First-principles data

[r2SCAN + spin-orbit coupling] AuBaLaSe2Te (space group Cmcm, No. 63), mobile holes (h⁺): highest power factor over relaxation time (300 K) = 6.3 ×10¹⁰ W/(m K² s), highest power factor over relaxation time (600 K) = 13 ×10¹⁰ W/(m K² s), highest power factor over relaxation time (900 K) = 20 ×10¹⁰ W/(m K² s)
[HSE06 + spin-orbit coupling] F3OV (space group P2_1/c, No. 14), free carriers (electrons) (remark: The electrons are so heavy that they may hop rather than move in bands, which the calculation assumes): highest power factor over relaxation time (300 K) = 3.6 ×10¹⁰ W/(m K² s), highest power factor over relaxation time (600 K) = 2.5 ×10¹⁰ W/(m K² s), highest power factor over relaxation time (900 K) = 2.1 ×10¹⁰ W/(m K² s)
[HSE06 + spin-orbit coupling] As2BaCaMg (space group Cmc2_1, No. 36), mobile holes (h⁺): highest power factor over relaxation time (300 K) = 3.5 ×10¹⁰ W/(m K² s), highest power factor over relaxation time (600 K) = 10 ×10¹⁰ W/(m K² s), highest power factor over relaxation time (900 K) = 19 ×10¹⁰ W/(m K² s)
[HSE06 + spin-orbit coupling] AlGa3N4 (space group Pm, No. 6), mobile holes (h⁺): highest power factor over relaxation time (300 K) = 13 ×10¹⁰ W/(m K² s), highest power factor over relaxation time (600 K) = 39 ×10¹⁰ W/(m K² s), highest power factor over relaxation time (900 K) = 65 ×10¹⁰ W/(m K² s)
[r2SCAN + spin-orbit coupling] SrCaMgP2 (space group Cmc21), electrons: highest power factor over relaxation time (300 K) = 4.0 ×10¹⁰ W/(m K² s), highest power factor over relaxation time (600 K) = 12 ×10¹⁰ W/(m K² s), highest power factor over relaxation time (900 K) = 24 ×10¹⁰ W/(m K² s)
[r2SCAN + spin-orbit coupling] BaSrPdO3 (space group C2/m), holes (remark: The undoped crystal's own electrons and holes change the coefficient by 10 μV/K or more up to 10¹⁹ per cm³ at 600 K and up to 10²⁰ at 900 K, and the second set's often at heavier doping and lower temperature too. Those values, of which some even have their sign reversed, hang on the gap, and on giving electrons and holes the same relaxation time. r2SCAN usually makes a gap too narrow. HSE06 gives these bands a gap of 2.01 eV): highest power factor over relaxation time (300 K) = 16 ×10¹⁰ W/(m K² s), highest power factor over relaxation time (600 K) = 37 ×10¹⁰ W/(m K² s), highest power factor over relaxation time (900 K) = 50 ×10¹⁰ W/(m K² s)
[HSE06 + spin-orbit coupling] wolframite InO4Ta, free carriers (electrons): highest power factor over relaxation time (300 K) = 9.0 ×10¹⁰ W/(m K² s), highest power factor over relaxation time (600 K) = 28 ×10¹⁰ W/(m K² s), highest power factor over relaxation time (900 K) = 49 ×10¹⁰ W/(m K² s)
[r2SCAN + spin-orbit coupling] BiInTe3 (space group P2_1/m, No. 11), free carriers (electrons) (remark: The undoped crystal's own electrons and holes change the coefficient by 10 μV/K or more up to 10¹⁸ per cm³ at 300 K, up to 10¹⁹ at 600 K and up to 10²⁰ at 900 K, and the second set's often at heavier doping and lower temperature too. Those values hang on the gap, and on giving electrons and holes the same relaxation time. r2SCAN usually makes a gap too narrow. HSE06 gives these bands a gap of 0.24 eV): highest power factor over relaxation time (300 K) = 4.1 ×10¹⁰ W/(m K² s), highest power factor over relaxation time (600 K) = 7.7 ×10¹⁰ W/(m K² s), highest power factor over relaxation time (900 K) = 9.5 ×10¹⁰ W/(m K² s)
[HSE06 + spin-orbit coupling] Cu2S4SnZn (space group P-42c, No. 112), mobile holes (h⁺): highest power factor over relaxation time (300 K) = 17 ×10¹⁰ W/(m K² s), highest power factor over relaxation time (600 K) = 41 ×10¹⁰ W/(m K² s), highest power factor over relaxation time (900 K) = 62 ×10¹⁰ W/(m K² s)
[r2SCAN + spin-orbit coupling] SrPdF6 (space group R-3), electrons (remark: The electrons are so heavy that they may hop rather than move in bands, which the calculation assumes): highest power factor over relaxation time (300 K) = 16 ×10¹⁰ W/(m K² s), highest power factor over relaxation time (600 K) = 15 ×10¹⁰ W/(m K² s), highest power factor over relaxation time (900 K) = 11 ×10¹⁰ W/(m K² s)
[r2SCAN + spin-orbit coupling] Na4OI2 (space group I4/mmm), electrons: highest power factor over relaxation time (300 K) = 2.2 ×10¹⁰ W/(m K² s), highest power factor over relaxation time (600 K) = 6.1 ×10¹⁰ W/(m K² s), highest power factor over relaxation time (900 K) = 11 ×10¹⁰ W/(m K² s)
[HSE06 + spin-orbit coupling] Mg2O6SbSc (space group R3, No. 146), mobile holes (h⁺): highest power factor over relaxation time (300 K) = 25 ×10¹⁰ W/(m K² s), highest power factor over relaxation time (600 K) = 32 ×10¹⁰ W/(m K² s), highest power factor over relaxation time (900 K) = 31 ×10¹⁰ W/(m K² s)
[HSE06 + spin-orbit coupling] smithsonite (CO3Zn) (space group R-3c, No. 167), mobile holes (h⁺): highest power factor over relaxation time (300 K) = 35 ×10¹⁰ W/(m K² s), highest power factor over relaxation time (600 K) = 64 ×10¹⁰ W/(m K² s), highest power factor over relaxation time (900 K) = 80 ×10¹⁰ W/(m K² s)
[r2SCAN + spin-orbit coupling] Ga3InN4 (space group P-43m, No. 215), free carriers (electrons): highest power factor over relaxation time (300 K) = 1.4 ×10¹⁰ W/(m K² s), highest power factor over relaxation time (600 K) = 4.0 ×10¹⁰ W/(m K² s), highest power factor over relaxation time (900 K) = 7.2 ×10¹⁰ W/(m K² s)
[HSE06 + spin-orbit coupling] AsCa2MgP (space group Cmc2_1, No. 36), free carriers (electrons): highest power factor over relaxation time (300 K) = 6.4 ×10¹⁰ W/(m K² s), highest power factor over relaxation time (600 K) = 19 ×10¹⁰ W/(m K² s), highest power factor over relaxation time (900 K) = 35 ×10¹⁰ W/(m K² s)
[r2SCAN + spin-orbit coupling] Ba2Cu2F2STe (space group P4mm, No. 99), free carriers (electrons): highest power factor over relaxation time (with a coefficient of at least 100 microvolt per K, 300 K) = 3.6 ×10¹⁰ W/(m K² s), highest power factor over relaxation time (with a coefficient of at least 100 microvolt per K, 600 K) = 9.4 ×10¹⁰ W/(m K² s)
[r2SCAN + spin-orbit coupling] Li5O5Ta (space group C2/m, No. 12), mobile holes (h⁺): highest power factor over relaxation time (300 K) = 33 ×10¹⁰ W/(m K² s), highest power factor over relaxation time (600 K) = 54 ×10¹⁰ W/(m K² s), highest power factor over relaxation time (900 K) = 62 ×10¹⁰ W/(m K² s)
[HSE06 + spin-orbit coupling] tetragonal InSe2Tl (space group I4/mcm, No. 140), free carriers (electrons): highest power factor over relaxation time (with a coefficient of at least 100 microvolt per K, 300 K) = 2.8 ×10¹⁰ W/(m K² s), highest power factor over relaxation time (with a coefficient of at least 100 microvolt per K, 600 K) = 11 ×10¹⁰ W/(m K² s)
[HSE06 + spin-orbit coupling] CuLaS2 (space group P2_1/c, No. 14), free carriers (electrons): highest power factor over relaxation time (300 K) = 5.9 ×10¹⁰ W/(m K² s), highest power factor over relaxation time (600 K) = 19 ×10¹⁰ W/(m K² s), highest power factor over relaxation time (900 K) = 32 ×10¹⁰ W/(m K² s)
[HSE06 + spin-orbit coupling] Ga2S2Se2Zn (space group C2, No. 5), free carriers (electrons): highest power factor over relaxation time (300 K) = 2.0 ×10¹⁰ W/(m K² s), highest power factor over relaxation time (600 K) = 8.1 ×10¹⁰ W/(m K² s), highest power factor over relaxation time (900 K) = 19 ×10¹⁰ W/(m K² s)
[HSE06 + spin-orbit coupling] Ba4O10Ti3 (space group Fmm2, No. 42), free carriers (electrons): highest power factor over relaxation time (300 K) = 8.6 ×10¹⁰ W/(m K² s), highest power factor over relaxation time (600 K) = 18 ×10¹⁰ W/(m K² s), highest power factor over relaxation time (900 K) = 37 ×10¹⁰ W/(m K² s)
[HSE06 + spin-orbit coupling] Cl6PtTl2 (space group Fm-3m, No. 225), free carriers (electrons): highest power factor over relaxation time (300 K) = 9.4 ×10¹⁰ W/(m K² s), highest power factor over relaxation time (600 K) = 24 ×10¹⁰ W/(m K² s), highest power factor over relaxation time (900 K) = 35 ×10¹⁰ W/(m K² s)
[r2SCAN + spin-orbit coupling] LaP5 (space group P2_1/m, No. 11), free carriers (electrons) (remark: The undoped crystal's own electrons and holes change the coefficient by 10 μV/K or more up to 10¹⁸ per cm³ at 300 K, up to 10¹⁹ at 600 K and up to 10²⁰ at 900 K, and the second set's often at heavier doping and lower temperature too. Those values hang on the gap, and on giving electrons and holes the same relaxation time. r2SCAN usually makes a gap too narrow. HSE06 gives these bands a gap of 0.61 eV): highest power factor over relaxation time (300 K) = 9.4 ×10¹⁰ W/(m K² s), highest power factor over relaxation time (600 K) = 22 ×10¹⁰ W/(m K² s), highest power factor over relaxation time (900 K) = 32 ×10¹⁰ W/(m K² s)
[HSE06 + spin-orbit coupling] InMo3Se3 (space group P6_3/m, No. 176), mobile holes (h⁺): highest power factor over relaxation time (600 K) = 0.52 ×10¹⁰ W/(m K² s), highest power factor over relaxation time (900 K) = 0.053 ×10¹⁰ W/(m K² s)
[r2SCAN + spin-orbit coupling] MgMoO4 (space group I4_1/amd, No. 141), free carriers (electrons): highest power factor over relaxation time (300 K) = 8.9 ×10¹⁰ W/(m K² s), highest power factor over relaxation time (600 K) = 23 ×10¹⁰ W/(m K² s), highest power factor over relaxation time (900 K) = 30 ×10¹⁰ W/(m K² s)
[r2SCAN + spin-orbit coupling] CaYAgSe3 (space group P21/m), holes (remark: The undoped crystal's own electrons and holes change the coefficient by 10 μV/K or more up to 10¹⁸ per cm³ at 900 K, and the second set's often at heavier doping and lower temperature too. Those values hang on the gap, and on giving electrons and holes the same relaxation time. r2SCAN usually makes a gap too narrow. HSE06 gives these bands a gap of 1.52 eV): highest power factor over relaxation time (300 K) = 8.0 ×10¹⁰ W/(m K² s), highest power factor over relaxation time (600 K) = 15 ×10¹⁰ W/(m K² s), highest power factor over relaxation time (900 K) = 20 ×10¹⁰ W/(m K² s)
[HSE06 + spin-orbit coupling] SSe2Sn4Te (space group P2/m, No. 10), mobile holes (h⁺): highest power factor over relaxation time (300 K) = 24 ×10¹⁰ W/(m K² s), highest power factor over relaxation time (600 K) = 71 ×10¹⁰ W/(m K² s), highest power factor over relaxation time (900 K) = 120 ×10¹⁰ W/(m K² s)
[HSE06 + spin-orbit coupling] As2O6Pb (space group P-31m, No. 162), mobile holes (h⁺): highest power factor over relaxation time (300 K) = 7.2 ×10¹⁰ W/(m K² s), highest power factor over relaxation time (600 K) = 26 ×10¹⁰ W/(m K² s), highest power factor over relaxation time (900 K) = 53 ×10¹⁰ W/(m K² s)
[HSE06 + spin-orbit coupling] AsBeGeP (space group Cc, No. 9), free carriers (electrons): highest power factor over relaxation time (300 K) = 6.4 ×10¹⁰ W/(m K² s), highest power factor over relaxation time (600 K) = 28 ×10¹⁰ W/(m K² s), highest power factor over relaxation time (900 K) = 63 ×10¹⁰ W/(m K² s)
[HSE06 + spin-orbit coupling] AgCd2GaS4 (space group Pmn21), holes: highest power factor over relaxation time (300 K) = 9.0 ×10¹⁰ W/(m K² s), highest power factor over relaxation time (600 K) = 22 ×10¹⁰ W/(m K² s), highest power factor over relaxation time (900 K) = 32 ×10¹⁰ W/(m K² s)
[r2SCAN + spin-orbit coupling] monoclinic GeP (space group C2/m, No. 12), mobile holes (h⁺) (remark: The undoped crystal's own electrons and holes change the coefficient by 10 μV/K or more up to 10¹⁹ per cm³ at 900 K, and the second set's often at heavier doping and lower temperature too. Those values hang on the gap, and on giving electrons and holes the same relaxation time. r2SCAN usually makes a gap too narrow. HSE06 gives these bands a gap of 1.10 eV): highest power factor over relaxation time (300 K) = 7.4 ×10¹⁰ W/(m K² s), highest power factor over relaxation time (600 K) = 16 ×10¹⁰ W/(m K² s), highest power factor over relaxation time (900 K) = 24 ×10¹⁰ W/(m K² s)
[r2SCAN + spin-orbit coupling] O4SiTh (space group P2_1/c, No. 14), mobile holes (h⁺): highest power factor over relaxation time (300 K) = 7.5 ×10¹⁰ W/(m K² s), highest power factor over relaxation time (600 K) = 12 ×10¹⁰ W/(m K² s), highest power factor over relaxation time (900 K) = 14 ×10¹⁰ W/(m K² s)